First-principles data

rhombohedral Na2O6TeZr (space group R-3, No. 148) by r2SCAN → unit cell volume (hexagonal axes) 360.3 Å³, number of atoms in the cell 30, volume per atom 12.01 Å³
Ru2Cu (space group Fm-3m) by PBEsol → unit cell volume (12 atoms) 173.6 Å³, volume per atom 14.47 Å³
triclinic GaLi2Mn2Te5 (space group P1, No. 1) by r2SCAN → unit cell volume (10 atoms) 305.1 Å³
cubic BeCs2F4 (space group F-43m, No. 216) by PBE → unit cell volume (Z = 4) 572.0 Å³, volume per atom 20.43 Å³
rhombohedral AlInNSb (space group R3m, No. 160) by SCAN → unit cell volume (hexagonal axes, Z = 3) 258.0 Å³
monoclinic Bi5SbTe9 (space group Cm, No. 8) by rev-vdW-DF2 → unit cell volume (30 atoms) 1040 Å³
Hf4SbO6(AsO4)3 (space group Cm) by r2SCAN → unit cell volume (Z = 2) 749.3 Å³
tetragonal Al2CLaMn2 (space group P4/mmm, No. 123) by PBEsol → unit cell volume 88.25 Å³, number of formula units Z 1